DFT results

According to LDA, BaCaO8Y4 (space group #216) (remark: doubtful: it includes the strain energy of another functional's geometry) has an alloy formation enthalpy from the Fd-3m parent compounds BaY2O4 and CaY2O4 of 10.43 meV per atom.

At the r2SCAN level, CaGeO8P2 (space group #15) (at 600 K) shows a size of cubic forces relative to harmonic forces in per cent for classical thermal motion of 18, a four-phonon scattering as a percentage of all scattering of heat-carrying phonons of 18 and a tunnelling contribution as a percentage of thermal conductivity of 28.

According to r2SCAN, BaGe2IrPd (space group #119) has an Im ε_inter at ħω = 3 eV of 8.7 and an Im ε_inter at ħω = 5 eV of 6.6.

At the PBEsol+DMFT level, Br7ClMo2 (space group #8) shows a max. long-lived d moment (PM state) of 0.788 μ_B, a largest instantaneous d-shell magnetic moment of 1.871 μ_B and a quasiparticle mass renormalisation of 1.624.

At the PBEsol+D3(BJ) level, Zn3HgSe4 (space group Pmm2) (Pm order) shows a calculated band-gap energy of 0.54 eV.

At the r2SCAN level, Al9Co3U2 (space group #63) shows a formation enthalpy of -0.38 eV per atom.

According to r2SCAN, Ni4PtTi (space group #216) has a titanium site moment of -0.19 μ_B, a nickel site moment of 0.38 μ_B and a platinum site moment of 0.12 μ_B.

At the HSE06 with spin–orbit coupling level, 3R-molybdenum sulfide selenide shows a σ/τ at zero doping and T = 900 K of 0.0028 ×10¹⁸ per Ω m s.

At the r2SCAN level, AlAuCu4 (space group #12) shows a real part of the dielectric function at 633 nm of -13 and an imaginary dielectric function ε_2(633 nm) of 6.1.

According to r²SCAN+rVV10 with HSE06 band edges, Se_i in BeCd3Se4 (space group #215) has a N_unpaired (q = +1) of 1, a N_unpaired (q = 0) of 0.00 and a N_unpaired (q = -2) of 0.00.

According to r2SCAN, AgCu3 (space group #59) has a shear modulus of 37.5 GPa, a Young modulus of 103 GPa, a Poisson's ratio ν of 0.38, a theoretical density of 9.56 g/cm^3, a bulk modulus of 140 GPa and an A^U of 6.7.

According to r²SCAN+rVV10, LaTe4Y2 (space group #63) has a CIE 1976 lightness of 58, an a* (CIELAB colour) of 0.00, a CIE b* of -14 and a CIELAB chroma of 14.

At the r2SCAN level, Mg2ZrRh (space group P4mm) shows an Im ε_inter at ħω = 0.5 eV of 38, an Im ε_inter at ħω = 0.75 eV of 37, an Im ε_inter at ħω = 1 eV of 43, an Im ε_inter at ħω = 1.25 eV of 29, an Im ε_inter at ħω = 1.5 eV of 25 and an Im ε_inter at ħω = 2 eV of 16.

According to r2SCAN, In2GaAlP4 (space group I-4) has a calculated band-gap energy of 1.93 eV. In experiments on Al0.25Ga0.25In0.5P (alloy, F-43m), the band gap is 2.25 eV (disordered alloy, at direct-indirect crossover composition).

At the r2SCAN level, IrMn3 (space group #63) shows a plasma frequency ω_p of 2.51 eV, a root-mean-square Fermi velocity of 2.81 ×10⁵ m/s, a bulk resistivity × electron mean free path of 24.6 ×10⁻¹⁶ Ω m², a minimum plasma energy ħω_p of 2.34 eV, a maximum Drude plasma frequency of 2.70 eV and a resistivity × MFP along the best axis of 21.2 ×10⁻¹⁶ Ω m².

At the PBEsol level, Ti_Sr× (site 2 of 4) in Ba3O24Sr5Ti8 (space group #123) (40-atom cell) (remark: doubtful: the moment doesn't fit the electron count, so bands are partly filled on this k-mesh) shows a total spin moment per cell of 1.715 μ_B and a largest atomic spin magnetic moment of 1.224 μ_B.

According to PBEsol, a nanosheet of GeS3Sn (+3% biaxial strain in its plane) has a VBM depth below vacuum of 5.66 eV.

At the r²SCAN+rVV10 with HSE06 band edges level, gallium selenide monolayer supported on rhodium(100) (remark: this method failed a lab check: a barrier's change between two contacts, against spectra) shows an n-SBH of 1.082 eV and a p-SBH of 1.906 eV.

According to r²SCAN+rVV10, wurtzite InAs (space group P63mc) has an E_nonpolar − E_polar of 255 meV per atom.

At the HSE06 with spin–orbit coupling level, p-type transport in Ag3CsSe2 (space group #12) shows a thermopower S with 1e+18 carriers/cm³ at 900 K of 558 μV K⁻¹, a thermopower S with 1e+19 carriers/cm³ at 900 K of 474 μV K⁻¹ and a thermopower S with 1e+20 carriers/cm³ at 900 K of 280 μV K⁻¹.

At the HSE06 level, C12H17NO4 (space group #2) shows a calculated direct band gap of 3.32 eV and a bandgap calculated with spin–orbit coupling (SOC) of 3.31 eV.

At the r²SCAN with HSE06 band edges level, O vacancy in Ba2SrSeO6 (space group Fm-3m) (remark: further charges may be stable) shows an E_ZPL (hole capture, initial charge 0) of 2.31 eV and a mean phonon energy of the q → q + 1 hole-capture transition with q = 0 of 54 meV.

According to HSE06, C4Hf3Zr (space group #139) (remark: doubtful: it includes the strain energy of another functional's geometry) has a formation enthalpy of -1.05 eV per atom.

At the r²SCAN+rVV10 level, Ca2Na3Se6U (space group #12) shows a m_e* of 6.60 mₑ.